DFT results

| Compound | Space group | Method | Result |
|---|---|---|---|
| Ti11RuO24 | C222 | r2SCAN+U | unit cell volume (72 atoms) 829.4 Å³; volume per atom 11.52 Å³ |
| sodium metathioborate | R-3c | r2SCAN+rVV10 | unit cell volume (hexagonal axes) 1431 Å³; number of formula units Z 18 |
| pseudowollastonite-type strontium metasilicate | - | MACE-MPA-0 (machine-learned potential) | unit cell volume (60 atoms) 927.9 Å³ |
| Pb2GeSn | P3m1 | DFT-PBE | unit cell volume (8 atoms) 290.1 Å³; volume per atom 36.26 Å³ |